DFT results

[vdW-DF-cx] BiSbTe3 (space group R3m): IP of the freestanding monolayer = 5.191 eV, net magnetic moment per unit area of a freestanding monolayer = 0 μB per nm², calculated monolayer Eg,dir − Eg = 0.23 eV, calculated bandgap difference ΔEg (isolated layer minus bulk crystal) = 0.71 eV